1. 3R-tungsten(IV) selenide, mobile holes (h⁺): r²SCAN+SOC (remark: The undoped crystal's own electrons and holes change the coefficient by 10 μV/K or more up to 10¹⁸ per cm³ at 900 K, and the second set's often at heavier doping and lower temperature too. Those values hang on the gap, and on giving electrons and holes the same relaxation time. r2SCAN usually makes a gap too narrow. HSE06 gives these bands a gap of 1.36 eV) largest ratio of power factor to scattering time at room temperature with a thermopower of at least 100 μV/K in magnitude 8.7 ×10¹⁰ W/(m K² s)
2. beta′-Mg9Si5, mobile holes (h⁺): r²SCAN+SOC (remark: The undoped crystal's own electrons and holes change the coefficient by 10 μV/K or more up to 10¹⁹ per cm³ at 300 K, up to 10¹⁹ at 600 K and up to 10²⁰ at 900 K, and the second set's often at heavier doping and lower temperature too. Those values, of which some even have their sign reversed, hang on the gap, and on giving electrons and holes the same relaxation time. r2SCAN usually makes a gap too narrow. HSE06 gives these bands a gap of 0.17 eV) largest ratio of power factor to scattering time at room temperature with a thermopower of at least 100 μV/K in magnitude 4.9 ×10¹⁰ W/(m K² s), largest ratio of power factor to scattering time at 600 K with a thermopower of at least 100 μV/K in magnitude 41 ×10¹⁰ W/(m K² s)